Calculated properties

## C54 titanium disilicide [No. 70]
PET-OMAD-S (machine-learned potential) results
volume of the conventional unit cell (24 atoms): 330.9 Å³

## SnGe3SeSTe2 [Pm]
DFT (PBEsol) results
cell volume: 393.2 Å³
number of atoms in the cell: 16

## RbAlAsH [R3m]
WC results
volume of the conventional unit cell (hexagonal axes, 12 atoms): 273.8 Å³
volume per atom: 22.82 Å³

## CdZn2Zr [No. 123]
SOGGA results
unit-cell volume: 69.03 Å³
number of formula units Z: 1

## In4K [No. 139]
PET-MAD-S 1.6 (machine-learned potential) results
cell volume V (10 atoms): 298.3 Å³

## PdAu3Sb6 [P3m1]
MACE-MPA-0 (machine-learned potential) results
unit cell volume (Z = 1): 251.7 Å³

## wurtzite boron monoarsenide [No. 186]
DFT (PBEsol) results
unit cell volume (Z = 2): 54.11 Å³

## CuIn2MnS4 [No. 38]
MACE-MPA-0 (machine-learned potential) results
unit cell volume: 370.2 Å³
number of formula units Z: 2

## LiBaTeI [P-3m1]
r²SCAN+rVV10 results
cell volume V: 307.7 Å³
number of formula units Z: 2
volume per atom: 38.46 Å³

## AsI4O12Rb [No. 5]
hybrid DFT (HSE06) results
cell volume (Z = 2): 645.4 Å³

## Be4Se3Te [No. 215]
DFT (r2SCAN) results
volume of the conventional unit cell: 148.6 Å³
number of formula units Z: 1

## SiSe [Pnma]
r²SCAN+rVV10 results
cell volume V: 173.1 Å³
number of formula units Z: 4
volume per atom: 21.64 Å³

## Ag2Br6Mn [No. 58]
r²SCAN+U+rVV10 results
conventional cell volume: 477.9 Å³
number of formula units Z: 2
volume per atom: 26.55 Å³

## AlIr2Pt3 [No. 65]
N12 results
unit cell volume (Z = 4): 348.7 Å³

## Fe7W6 [No. 166]
DFT (PBEsol) results
remark: doubtful
cell volume V (hexagonal axes, 39 atoms): 489.0 Å³
volume per atom: 12.54 Å³

## MnFe3CoAs4 [Cm]
DFT (r2SCAN) results
unit-cell volume (18 atoms): 265.5 Å³

## Ba8Ca [No. 139]
DFT (PBEsol) results
unit-cell volume: 1017 Å³
number of atoms in the cell: 18
volume per atom: 56.47 Å³

## Br3Cl2In2Tl3 [No. 8]
DFT (r2SCAN) results
volume of the unit cell (20 atoms): 705.2 Å³

## LiYPtSn [F-43m]
DFT (LDA) results
unit cell volume: 285.6 Å³
number of formula units Z: 4
volume per atom: 17.85 Å³

## Cr6HgGe [Pm-3]
LAK results
unit cell volume: 105.4 Å³
number of atoms in the cell: 8
volume per atom: 13.17 Å³

## AlCd3Pd4 [No. 139]
MACE-MPA-0 (machine-learned potential) results
conventional cell volume: 269.3 Å³
number of atoms in the cell: 16

## BC3Os2 [No. 42]
HSE12s results
cell volume V: 458.5 Å³
number of atoms in the cell: 48

## CsGeBiI6 [P-31m]
DFT (PBEsol) results
conventional cell volume: 820.5 Å³
number of atoms in the cell: 18
volume per atom: 45.58 Å³

## LuPdSn [No. 189]
DFT (r2SCAN) results
unit cell volume (9 atoms): 187.1 Å³

## Al2C2Ti3V [No. 156]
DFT (PBEsol) results
conventional cell volume: 104.7 Å³
number of formula units Z: 1
volume per atom: 13.08 Å³

## demicheleite-(Cl) (bismuth thiochloride)
PBE+D3(BJ) results
cell volume: 303.3 Å³
number of atoms in the cell: 12

## C2SiTa [No. 186]
PET-OMat-S (machine-learned potential) results
unit cell volume: 99.54 Å³
number of formula units Z: 2

## As2Ga2InSb [No. 156]
DFT (PBE) results
volume of the conventional unit cell (6 atoms): 167.2 Å³

## AgCo [No. 129]
MACE-MPA-0 (machine-learned potential) results
cell volume V (Z = 2): 58.69 Å³
volume per atom: 14.67 Å³

## CsP3Si17 [No. 59]
r²SCAN+rVV10 results
unit cell volume: 901.7 Å³
number of atoms in the cell: 42

## S7Y5 [No. 12]
DFT (r2SCAN) results
unit cell volume (Z = 2): 549.7 Å³
volume per atom: 22.90 Å³

## La3Mg4Lu [P4/mmm]
DFT (PBEsol) results
cell volume: 228.0 Å³
number of formula units Z: 1